{"formula": "In2Li3", "sg": "R-3m, rhombohedral", "case": "+4.5% shear deformation between [1-100] and [0001]", "xc": "PBEsol", "phonon-limited resistivity at 300 K [μΩ cm]": 11.7}
{"formula": "Pt6Li5P6", "sg": "Im-3m, cubic", "xc": "PBEsol", "volume [Å³ per atom]": 15.0}
{"formula": "GaRhVLi", "sg": "F-43m, cubic", "xc": "r2SCAN+rVV10", "remark": "without LO-TO splitting", "highest zone-center phonon [cm⁻¹]": 462}
{"formula": "Al2YScN4", "sg": "P4mm, tetragonal", "xc": "PBEsol", "remark": "doubtful: the gap is so narrow that the bands may be crossed or inverted", "calculated band gap [eV]": 0.13}